Calculated properties

| crystal | space group | method | result |
|---|---|---|---|
| Y3O4Br | P4/mmm | MACE-MPA-0 (machine-learned potential) | volume of the conventional unit cell 141.0 Å³; number of atoms in the cell 8 |
| Ta3WSe8 | Cmmm | DFT-PBEsol | unit cell volume (Z = 2) 533.5 Å³ |
| NH₄P | P2₁/c | r2SCAN+D4 | cell volume 247.7 Å³; number of formula units Z 4 |
| BaPb₂N₂ | P3̄m1 | DFT (r2SCAN) | conventional cell volume 112.9 Å³; number of atoms in the cell 5; volume per atom 22.58 Å³ |
| scheelite-type erbium orthovanadate | - | DFT (r2SCAN) | unit cell volume (24 atoms) 275.0 Å³; volume per atom 11.46 Å³ |
| Co8RhS8 | Fm-3m | DFT (r2SCAN) | unit cell volume (68 atoms) 950.0 Å³; volume per atom 13.97 Å³ |
| AmNTe | P4/nmm | rVV10 | unit cell volume 126.1 Å³; number of formula units Z 2 |
| Hf₄Ta₂TlB₈Bi | C2/c | DFT (r2SCAN) | cell volume (Z = 4) 861.4 Å³; volume per atom 13.46 Å³ |
| BaRu₂O₆ | P3̄1m | DFT (r2SCAN) | unit cell volume (9 atoms) 134.4 Å³ |
| TaCo₄Zn | F4̄3m | DFT (r2SCAN) | unit cell volume 294.0 Å³; number of formula units Z 4 |
| Cd₂ZnS₂Se | P3m1 | DFT-PBE | unit cell volume (6 atoms) 151.3 Å³; volume per atom 25.21 Å³ |
| TlTaS3 | Pnma | rVV10 | volume of the unit cell (20 atoms) 478.4 Å³; volume per atom 23.92 Å³ |
| HfAu₂Al | P6₃/mmc | HSEsol | unit cell volume 142.6 Å³; number of atoms in the cell 8 |
| V₅W₃Pd₄ | Imm2 | DFT (r2SCAN) | conventional cell volume 348.6 Å³; number of formula units Z 2 |
| Ba₄Ga₄SnSe₁₂ | P4̄2₁c | HSE06+D3 | conventional cell volume (42 atoms) 1164 Å³; volume per atom 27.71 Å³ |
| aluminum sulfide | R3 | DFT-PBEsol | unit-cell volume (hexagonal axes) 627.5 Å³; number of atoms in the cell 30; volume per atom 20.92 Å³ |
| Be₂SiGeP₃Sb | P1 | SCAN | volume of the unit cell 149.4 Å³; number of formula units Z 1 |
| Cu4TiS4 | I-42m | r2SCANh | cell volume (18 atoms) 311.0 Å³ |
| Th2Ta2Fe15 | R-3m | DFT (r2SCAN) | volume of the conventional unit cell (hexagonal axes) 835.1 Å³; number of formula units Z 3 |
| RhBO₃ | R3̄c | TM | conventional cell volume (hexagonal axes, Z = 6) 273.6 Å³ |
| Ga₈P₃As₃Sb₂ | Pm | DFT-PBEsol | volume of the unit cell 368.5 Å³; number of formula units Z 1 |
| KCaP | P4/nmm | DFT-PBE | unit cell volume (Z = 2) 190.1 Å³; volume per atom 31.68 Å³ |
| ScSi2VO8 | I-4m2 | DFT (LDA) | volume of the conventional unit cell 230.1 Å³; number of atoms in the cell 24 |
| Ti₆₃Al | Fmm2 | DFT (r2SCAN) | cell volume V (Z = 4) 4421 Å³ |